{"compound": "P213 OsSi(110) on C2/c SrGa4O7(001)", "method": "r2SCAN+rVV10", "W_sep [J/m^2]": 1.83, "shortest distance across the interface [Å]": 1.68, "interface dipole Δ [eV]": 0.800}
{"compound": "F-43m NbRuSb(100) on I4/mmm Ca4As2O(001)", "method": "r2SCAN+rVV10", "W_sep [J/m^2]": 1.76, "shortest distance across the interface [Å]": 2.85, "interface dipole Δ [eV]": 1.79}
{"compound": "aluminum(001) on top of TaN-terminated tantalum nitride (101̄1) (tungsten carbide type)", "method": "r2SCAN+rVV10", "remark": "this method failed its lab check", "W_sep [J/m^2]": 3.22, "work of adhesion (capped at twice the metal surface energy) [J/m^2]": 2.39, "contact angle [degrees]": 0}
{"compound": "tungsten ditelluride (001) [Pmn2₁]/Ag₃Sn(100) [Pmmn] stack", "method": "r2SCAN+rVV10", "W_sep [J/m^2]": 0.56, "shortest distance across the interface [Å]": 2.86, "V_CPD [eV]": -0.02}
{"compound": "HgCdTe₂(100) [P4̄m2] [zincblende (110)]/zirconia(101) [P4₂/nmc] stack, lattice match 3", "method": "r2SCAN+rVV10", "W_sep [J/m^2]": 0.515, "shortest distance across the interface [Å]": 2.26, "interface dipole Δ [eV]": 0.0928}
{"compound": "dysprosium dihydride (111) [Fm3̄m]/titanium carbide (100) [Fm3̄m] stack", "method": "r2SCAN+rVV10", "W_sep [J/m^2]": 2.14, "shortest distance across the interface [Å]": 1.97, "V_CPD [eV]": -1.60}
{"compound": "CaCd₂As₂(0001) [P3̄m1]/silver pertechnetate (001) [I4₁/a] stack", "method": "r2SCAN+rVV10", "W_sep [J/m^2]": 0.684, "shortest distance across the interface [Å]": 2.31, "interface dipole Δ [eV]": -1.59}
{"compound": "tantalum(111) [Im3̄m]/boron suboxide (0001) [R3̄m] stack", "method": "r2SCAN+rVV10", "remark": "this method failed a lab check: work of separation", "W_sep [J/m^2]": 4.10}